Computed values

| Compound | Symmetry | Functional | Result |
|---|---|---|---|
| WNb2TaO6 | R3, No. 146 | DFT-PBEsol | unit cell volume (hexagonal axes) 333.5 Å³; number of formula units Z 3; volume per atom 11.12 Å³ |
| Ni3Fe | Pmmn | DFT-PBEsol | unit cell volume 84.55 Å³; number of formula units Z 2 |
| NiFeB2 | Pmc21, No. 26 | PET-OMat-S (machine-learned potential) | unit cell volume 63.37 Å³; number of formula units Z 2 |
| NiTi2As | P21/m, No. 11 | DFT (r2SCAN) | unit cell volume 118.7 Å³; number of atoms in the cell 8 |
| PuMg2RbCl8 | P-1, No. 2 | r²SCAN+rVV10 | unit cell volume 337.9 Å³; number of formula units Z 1 |
| AuCu3Ba2Sb4 | P-4m2, No. 115 | DFT (r2SCAN) | unit cell volume (10 atoms) 244.1 Å³; volume per atom 24.41 Å³ |
| Ba2BiNbO6 | P4/mmm | SevenNet-l3i5 (machine-learned potential) | unit cell volume (10 atoms) 163.9 Å³ |
| Fe | I4/mmm, No. 139 | DFT (r2SCAN) | unit cell volume (2 atoms) 22.87 Å³; volume per atom 11.43 Å³ |
| NiTa2Ge | P21/m, No. 11 | DFT (r2SCAN) | unit cell volume 122.2 Å³; number of atoms in the cell 8 |
| Cs3Tl2NpF9 | P-3m1 | r²SCAN+U | unit cell volume 374.5 Å³; number of formula units Z 1 |
| AlScO3 | I4/mcm, No. 140 | rigid-ion Morse (force field) | unit cell volume (20 atoms) 197.5 Å³; volume per atom 9.875 Å³ |
| Ni2CoFe3 | C2/m, No. 12 | DFT-PBE | unit cell volume 135.7 Å³; number of atoms in the cell 12; volume per atom 11.31 Å³ |
| MoPbO4 | P-1, No. 2 | DFT (r2SCAN) | unit cell volume 182.5 Å³; number of formula units Z 2; volume per atom 15.21 Å³ |
| InNaF4 | R-3m, No. 166 | PET-MAD-S 1.6 (machine-learned potential) | unit cell volume (hexagonal axes) 228.4 Å³; number of atoms in the cell 18; volume per atom 12.69 Å³ |
| ordered PtSi0.75Ge1.25 | P-43m, No. 215 | DFT (LDA) | unit cell volume 202.7 Å³; number of atoms in the cell 12 |
| Li2HgS2 | P-4m2 | DFT (r2SCAN) | unit cell volume 197.1 Å³; number of atoms in the cell 10 |